DFT results

Calculations on L12 ScIr3 in Pm-3m with Eliashberg theory (on r2SCAN's linear response, with PBEsol's spin-orbit correction) yield a coherence length without defects in r2SCAN, with any correction for spin-orbit coupling of 41 nm, a product of λ and the phonons' mean square energy in r2SCAN, with any correction for spin-orbit coupling of 233 meV² and a logarithmic mean energy of the phonons that couple in r2SCAN, with any correction for spin-orbit coupling of 14.9 meV.
With Eliashberg theory (on r2SCAN's linear response, with PBEsol's spin-orbit correction), we obtain for HgIn2Te2 in P21/m a coherence length without defects in r2SCAN, with any correction for spin-orbit coupling of 144 nm, a product of λ and the phonons' mean square energy in r2SCAN, with any correction for spin-orbit coupling of 54 meV² and a logarithmic mean energy of the phonons that couple in r2SCAN, with any correction for spin-orbit coupling of 5.0 meV.